First-principles data

Calculations on V at infinite dilution in fluorite-type NiSi2 with r2SCAN meta-GGA (remark: it replaces Si; with a chemical potential of -0.1 eV for the replaced atom) yield a heat of solution from its element of -0.16 eV. With DFT-LDA, we obtain for BaAl4Se7 (Pc) a lattice constant a of 7.547 Å, a lattice constant b of 6.422 Å, a lattice constant c of 14.439 Å and a cell angle β of 121.33 degrees. Calculations on CrCl2 (P21/c) with r2SCAN+U yield an electron mass (at 2° from a) of 1.3 m_e, an electron mass (along b) of 7.8 m_e and an electron mass (at 2° from the normal to the ab plane) of 9.4 m_e. Calculations on Hf2GaGe (P21/m) with r2SCAN meta-GGA yield a volume of 18.2 Å³ per atom. With r2SCAN+U, we obtain for Na2UF6 (P321) a bulk modulus of 59 GPa. With optB86b-vdW, we obtain for GaSrCaSi (Amm2) (remark: doubtful) a mean Fermi velocity of 3.645 10⁵ m/s. Calculations on Zn2MgAgSe4 (I-42m) (at 300 kelvin) with r2SCAN+rVV10 yield a cubic forces at classical thermal displacements percent of harmonic of 26, a four phonon percent of heat carrying phonons scattering of 22 and a tunnelling percent of conductivity of 6. With r2SCAN + spin-orbit coupling, we obtain for Ni2CoScC (P4/mmm) a magnetic anisotropy constant of 0.38 MJ/m³, a magnetic anisotropy energy of 0.13 meV per magnetic atom, a magnetic anisotropy field of 2.6 T, a magnetic hardness parameter of 1.87, a bound on the energy product of 27 kJ/m³ and a spin magnetisation of 0.37 T. Calculations on thortveitite-type Sc2Si2O7 (gap: HSE06, wavelength: 589, thickness: 500) with r2SCAN with independent particles and HSE06's gap yield a spread of the onset of absorption between polarisations of 0.27 eV, an absorption coefficient at 589 nm of 0.00 per μm, a limiting solar efficiency of a film 500 nm thick of 0.0 %, an electronic permittivity by independent particles of 3.08 and a Abbe number of 56.0. With r2SCAN meta-GGA, we obtain for Hf4Mo2C3As3 (C2/c) a plasma frequency of 2.52 eV, a rms Fermi velocity of 3.66 ×10⁵ m/s, a resistivity times mean free path of 29.9 ×10⁻¹⁶ Ω m², a lowest plasma frequency of 2.32 eV, a highest plasma frequency of 2.67 eV and a resistivity times mean free path along best axis of 26.8 ×10⁻¹⁶ Ω m². Calculations on BaGeAs2O8 (C2/m) ((001)-plane biaxial strain: -2%) with r2SCAN meta-GGA yield a lattice constant a of 7.944 Å, a lattice constant b of 5.217 Å, a lattice constant c of 7.906 Å, a density of 4.966 g/cm³, a shortest distance from Ge to its first shell of neighbours of 1.834 Å and a longest distance from Ge to its first shell of neighbours of 1.890 Å. Calculations on hexagonal Ta3AlC2 (0001) on hexagonal Pm (0001) with r2SCAN+rVV10 yield a work of separation of 3.09 J/m², a shortest distance across of 3.02 Å and a contact potential of 1.68 eV. With DFT (PBEsol), we obtain for InZn2AgSe4 (I-42m) a bulk modulus of 59 GPa. With r2SCAN meta-GGA, we obtain for AuAgPt2 (C2/m) a nearest neighbours (Ag–Ag) of 2.78 Å, a nearest neighbours (Au–Au) of 2.78 Å and a nearest neighbours (Pt–Pt) of 2.78 Å. With r2SCAN shifted to the HSE06 gap, we obtain for LiAmC2N4 (P21/m) a refractive index at 589 nm (along b) of 2.22, a refractive index at 589 nm (at 22° from c) of 2.57 and a refractive index at 589 nm (at 11° from a) of 2.71. With r2SCAN meta-GGA, we obtain for Zn3Pd8As2 (Cmmm) a nearest neighbours (Pd–As) of 2.50 Å and a nearest neighbours (Pd–Zn) of 2.53 Å. With r2SCAN meta-GGA, we obtain for Na2SrMgP2O8 (C2/c) an electron Frohlich coupling of 3.08, an electron polaron binding of 179 meV, an electron polaron mass of 0.90 m_e and a mean longitudinal polar phonon of 56 meV. Calculations on BaAg2SiS4 (I222) with r2SCAN meta-GGA yield a largest shear thickness coupling k2 of 0.3 %, a largest clamped film e31f of 0.19 C/m² and a largest harvesting figure of 0.31 GPa. With HSE06 hybrid DFT, we obtain for IrCa2LiO6 (P21/c) a calculated band gap of 0.77 eV. With r2SCAN meta-GGA, we obtain for ScSb2Se4Br (C2/m) a mean electronic relative permittivity of 9.197 and a long-wavelength refractive index (mean over directions) of 3.033. With r2SCAN meta-GGA, we obtain for Ta3TiN4 (Pm-3m) a formation energy of -1.24 eV per atom. Calculations on Ag (001) bonded to SrO-terminated SrTiO3 (001) (cubic perovskite type) with r2SCAN+rVV10 with HSE06 band edges yield an electron barrier of 1.33 eV. Calculations on Cu3Nb (P4/mmm) with BEEF-vdW yield a lowest optical phonon at the zone centre (negative if imaginary) of 120.5 cm⁻¹. With r2SCAN meta-GGA, we obtain for TiCs2F6 (P-3m1) a formation energy of -3.55 eV per atom. With HSE06 hybrid DFT, we obtain for GeO (P212121) a calculated band gap of 1.67 eV. Calculations on RhRuY2 (Fm-3m) with r2SCAN meta-GGA yield a reflectance (450 nm) of 35 %, a reflectance (550 nm) of 39 %, a reflectance (633 nm) of 53 % and a reflectance (650 nm) of 56 %. Calculations on RuMnNbSi (F-43m) with r2SCAN meta-GGA yield an electrons per atom (filled shells, Si 3p) of 2.9 and a band centre from the Fermi level (filled shells, Si 3p) of -4.52 eV. With r2SCAN meta-GGA, we obtain for NdAuIn (P-62m) a colour CIELAB (L*) of 78, a colour CIELAB (a*) of 5, a colour CIELAB (b*) of 1 and a colour CIELAB (C*) of 5. Calculations on the Mössbauer hyperfine parameters of 237Np in NpKO4 (P21/c) with r2SCAN meta-GGA yield an isomer shift against NpAl2 (Np) of -76 mm/s, a quadrupole coupling (Np) of 169.14 mm/s, a field gradient Vzz (Np) of 86.4 ×10²¹ V/m² and a field gradient's asymmetry (Np) of 0.37. Calculations on ordered NiSn1.25Ge0.75 (P-43m) with DFT-LDA yield an energy of mixing from NiSn2 and NiGe2 in the Fm-3m structure of 41.13 meV/atom. With Boltzmann equation in PET-MAD, on a structure that the potential relaxed and DFT didn't, we obtain for 2H-CuInO2 (P63/mmc) (temperature: 300, grain: 50) a mean lattice thermal conductivity at 300 K by the Boltzmann equation in a learned potential of 19.05 W/(m K), a lattice thermal conductivity in its best direction at 300 K by the Boltzmann equation in a learned potential of 26.38 W/(m K), a lattice thermal conductivity in its worst direction at 300 K by the Boltzmann equation in a learned potential of 15.39 W/(m K), a ratio of the best direction's lattice thermal conductivity to the worst's at 300 K by the Boltzmann equation in a learned potential of 1.71, a mean lattice thermal conductivity with one isotope of each element at 300 K by the Boltzmann equation in a learned potential of 19.56 W/(m K) and a mean width of the phonons, as a share of their frequency, at 300 K by the Boltzmann equation in a learned potential of 1.38 %. Calculations on the (Al_Zr–N_O) defect complex in monoclinic ZrO2 with PBE0 (remark: Al_Zr–N_O(+6) has rearranged away from the named sites; Al_Zr–N_O(+6) may not be converged; the host may rearrange around Al_Zr(+1)) yield a binding energy (positive if they attract) (Al_Zr(+1) + N_O(+5) → Al_Zr–N_O(+6)) of 3.38 eV.